Simulation summary

According to r2SCAN with hybrid band edges, amorphous Ba2Ga2O5 on 4H-SiC (remark: a learned potential made the glass; this method failed a lab check: barrier for electrons) has a conduction band offset (CBO, Ba2Ga2O5 minus 4H-SiC) of 0.011 eV.

At the r2SCAN+rVV10 with HSE06 band edges level, the Cu(100)–1L WSi2N4 interface (remark: this method failed a lab check: a barrier's change between two contacts, against spectra) shows an n-type barrier height of 0.691 eV and a p-type barrier height of 2.003 eV.

At the r2SCAN with hybrid band edges level, the interface between Al0.5Zr0.5O1.07N0.46 and GaN (remark: a learned potential made the glass; this method failed a lab check: barrier for electrons) shows a conduction band offset (CBO, Al0.5Zr0.5O1.07N0.46 minus GaN) of 1.127 eV.

According to r2SCAN with HSE06 band edges, a ScSe contact on 3C-SiC(110) (remark: this method failed its lab check) has an n-type barrier height of 0.46 eV and a p-type barrier height of 1.76 eV.

At the r2SCAN+rVV10 with HSE06 band edges level, an orthorhombic Ru4Si3(001)/tetragonal Ga2Te5(101) stack (remark: this method failed a lab check: a barrier's change between two metals on one substrate) shows an n-type barrier height of 1.15 eV and a p-type barrier height of 0.340 eV.

At the r2SCAN with HSE06 band edges level, a V3Sb contact on AlN(10-10) (remark: this method failed its lab check) shows an n-type barrier height of 1.99 eV and a p-type barrier height of 3.62 eV.

According to r2SCAN+rVV10 with HSE06 band edges, a hexagonal Ti3AlC2(0001)/cubic RbMnF3(111) stack (remark: this method failed a lab check: a barrier's change between two metals on one substrate) has an n-type barrier height of 2.40 eV and a p-type barrier height of 3.09 eV.

According to r2SCAN+rVV10 with HSE06 band edges, the Si2N2O(110) (sinoite structure)–TiAl(101) interface has an n-type barrier height of 3.99 eV.

At the r2SCAN+rVV10 with HSE06 band edges level, the SrO-terminated SrTiO3(001) (cubic perovskite structure)–TiAl(101) interface (remark: the interface didn't stay intact) shows an n-type barrier height of 0.07 eV.

According to r2SCAN+rVV10 with HSE06 band edges, monolayer α-In2Se3 (tetrahedral In down) on Pd(111) (remark: this method failed a lab check: a barrier's change between two contacts, against spectra) has an n-type barrier height of 0.633 eV and a p-type barrier height of 0.905 eV.

At the r2SCAN+rVV10 with HSE06 band edges level, a tetragonal Ta2Se(001)/rhombohedral RbHoS2(0001) stack (remark: this method failed a lab check: a barrier's change between two metals on one substrate; 4f levels left out) shows an n-type barrier height of 2.88 eV and a p-type barrier height of 0.275 eV.

At the r2SCAN with HSE06 band edges level, a RhIn contact on Si(001) (remark: this method failed its lab check) shows an n-type barrier height of 0.69 eV and a p-type barrier height of 0.43 eV.